According to r2SCAN+U, Fe6OF11 (P1) has an other spins edge below the valence band top of 0.02 eV and an other spins edge above the conduction band bottom of 1.68 eV.
According to r2SCAN+U, NiSnTaO6 (P42nm) has an other spins edge below the valence band top of 0.27 eV and an other spins edge above the conduction band bottom of 2.16 eV.
At the r2SCAN+U level, Cr3Mn5O16 (Cm) shows an other spins edge below the valence band top of 1.08 eV and an other spins edge above the conduction band bottom of 1.48 eV.
At the r2SCAN+rVV10 level, GdSbI6 (C2) shows an other spins edge below the valence band top of 0.02 eV and an other spins edge above the conduction band bottom of 0.32 eV.
According to DFT-r2SCAN, Mo2Cu3O10 (P21/c) has an other spins edge below the valence band top of 0.36 eV and an other spins edge above the conduction band bottom of 0.15 eV.
According to r2SCAN+U, Mn2MgGe4O12 (C2) has an other spins edge below the valence band top of 1.25 eV and an other spins edge above the conduction band bottom of 1.90 eV.
At the DFT-r2SCAN level, RbNpN2 (C2/m) shows an other spins edge below the valence band top of 0.53 eV and an other spins edge above the conduction band bottom of 0.26 eV.